Simulation summary

r²SCAN run on CuMgP2O7 [P21/c] finished: hole mass 14° off [101̄] = 24 m_e, hole mass 3° off [101] = 41 m_e, b-axis hole effective mass = 42 m_e
r²SCAN+rVV10 run on P-3m1 Ge2Sb2Te5(0001) on Fm-3m MgO(100) finished: ideal work of separation = 0.325 J/m^2, shortest interatomic distance across the interface = 3.42 angstrom, interface dipole Δ = 0.0864 eV
r²SCAN run on C14 Laves phase DyMg2 [P63/mmc] finished: optical dielectric constant (real part, 633 nm) = -3.8, imaginary permittivity ε″ at 633 nm = 9.9
r²SCAN+rVV10 run on FLa₅P₄ [I4, tetragonal] finished: La 5d projected DOS at the Fermi level (states/eV per La atom) = 0.51, La 4f projected DOS at the Fermi level (states/eV per La atom) = 0.071, P 3p projected DOS at the Fermi level (states/eV per P atom) = 0.066, F 2p projected DOS at the Fermi level (states/eV per F atom) = 0.022